{"compound": "Ga₅In₂P₇", "space_group": "R3m", "method": "PBE", "volume of the unit cell (hexagonal axes, Z = 3) [Å³]": 959.4}
{"compound": "ordered Rb₀.₅K₀.₅Br", "space_group": "Fm3̄m", "method": "PBEsol", "cell volume V [Å³]": 515.3, "number of atoms in the cell": 16, "volume per atom [Å³]": 32.21}
{"compound": "rock-salt zirconium nitride", "space_group": "Fm3̄m", "method": "PBE", "unit cell volume [Å³]": 97.58, "number of formula units Z": 4}
{"compound": "PdMn₆Fe", "space_group": "Pmm2", "method": "MACE-MPA-0 (machine-learned potential)", "conventional cell volume (8 atoms) [Å³]": 95.11}
{"compound": "Ga₅InN₆", "space_group": "Cm", "method": "GFN1-xTB (tight binding)", "cell volume V (24 atoms) [Å³]": 326.1}
{"compound": "zircon-type lutetium orthovanadate", "method": "PBEsol", "conventional cell volume (24 atoms) [Å³]": 298.7}
{"compound": "In₃Al₂P₄Sb", "space_group": "R3m", "method": "SevenNet-l3i5 (machine-learned potential)", "volume of the conventional unit cell (hexagonal axes) [Å³]": 776.2, "number of formula units Z": 3}
{"compound": "C₈H₇ClO₂Ru", "space_group": "P1̄", "method": "r2SCAN+D3(BJ)", "remark": "doubtful: the cell isn't fully relaxed", "unit cell volume [Å³]": 438.9, "number of atoms in the cell": 38, "volume per atom [Å³]": 11.55}
{"compound": "SnZrS₄", "space_group": "P2/m", "method": "PBE+D3(BJ)", "unit cell volume [Å³]": 133.5, "number of formula units Z": 1}
{"compound": "RuHgRb₂F₆", "space_group": "Fm3̄m", "method": "PBEsol", "unit cell volume (40 atoms) [Å³]": 835.4}
{"compound": "Y₄Ba₃O₉", "space_group": "R3", "method": "r2SCAN", "cell volume (hexagonal axes) [Å³]": 817.9, "number of atoms in the cell": 48, "volume per atom [Å³]": 17.04}
{"compound": "strontium carbide-I", "method": "r2SCAN-L", "cell volume (6 atoms) [Å³]": 112.7}
{"compound": "Zn₂SnMgO₄", "space_group": "Pm", "method": "PBEsol", "cell volume [Å³]": 107.0, "number of formula units Z": 1, "volume per atom [Å³]": 13.38}
{"compound": "AlN (aluminum nitride)", "space_group": "Fm3̄m", "method": "MEAM (force field)", "unit cell volume (Z = 4) [Å³]": 68.48}
{"compound": "Ti3Re6Al", "space_group": "Amm2", "method": "PBEsol", "cell volume [Å³]": 291.4, "number of atoms in the cell": 20}
{"compound": "InNaF₄", "space_group": "P3", "method": "r2SCAN", "unit cell volume (18 atoms) [Å³]": 200.2}
{"compound": "Al₆FeGe₂", "space_group": "P6̄2m", "method": "r2SCAN", "volume of the unit cell [Å³]": 142.1, "number of formula units Z": 1}
{"compound": "La3ZnN3", "space_group": "P4/mmm", "method": "PBEsol", "volume of the conventional unit cell [Å³]": 123.3, "number of formula units Z": 1}
{"compound": "PtMnO₄", "space_group": "C2/m", "method": "rev-vdW-DF2", "unit cell volume (Z = 2) [Å³]": 135.2, "volume per atom [Å³]": 11.27}
{"compound": "Pt₂Co", "space_group": "I4₁/amd", "method": "PBEsol", "unit-cell volume (24 atoms) [Å³]": 329.0}
{"compound": "Mo₆MgCaSe₈", "space_group": "P1̄", "method": "r2SCAN", "unit-cell volume (Z = 1) [Å³]": 348.8, "volume per atom [Å³]": 21.80}
{"compound": "HfZr3Ti3Ga", "space_group": "P3m1", "method": "PET-MAD-S 1.6 (machine-learned potential)", "conventional cell volume [Å³]": 318.9, "number of formula units Z": 2}
{"compound": "Pb₂GeI₆", "space_group": "R3̄m", "method": "r2SCAN+rVV10", "unit cell volume (hexagonal axes) [Å³]": 1078, "number of formula units Z": 3}
{"compound": "RbAs", "space_group": "P2₁2₁2₁", "method": "r2SCAN+rVV10", "unit cell volume (16 atoms) [Å³]": 540.6, "volume per atom [Å³]": 33.79}
{"compound": "CN₂OSe₂", "space_group": "P2₁2₁2₁", "method": "PET-OMat-S+D3(BJ) (machine-learned potential)", "remark": "doubtful: it relaxed to a cell whose proportions differ from the given one's by over 8%", "cell volume (24 atoms) [Å³]": 429.9}
{"compound": "C₆H₂₃N₃NiO₇S", "space_group": "P1̄", "method": "rVV10", "volume of the unit cell (Z = 2) [Å³]": 667.0}
{"compound": "ordered BaZr₀.₅Ti₀.₅O₃", "space_group": "P4/mmm", "method": "SevenNet-0 (machine-learned potential)", "unit cell volume [Å³]": 143.3, "number of atoms in the cell": 10}
{"compound": "Tl2HgI4", "space_group": "Pnma", "method": "r2SCAN+rVV10", "unit cell volume [Å³]": 1166, "number of atoms in the cell": 28}
{"compound": "L10 titanium aluminide", "method": "PBE", "cell volume V (2 atoms) [Å³]": 32.46, "volume per atom [Å³]": 16.23}
{"compound": "L10 CuNi", "method": "rSCAN", "unit cell volume (2 atoms) [Å³]": 21.73, "volume per atom [Å³]": 10.87}
{"compound": "NbW₃Se₅Te₃", "space_group": "P3m1", "method": "LDA", "unit cell volume (12 atoms) [Å³]": 260.0}
{"compound": "TbNi2Sb2", "space_group": "P4/nmm", "method": "r2SCAN", "conventional cell volume [Å³]": 191.8, "number of formula units Z": 2}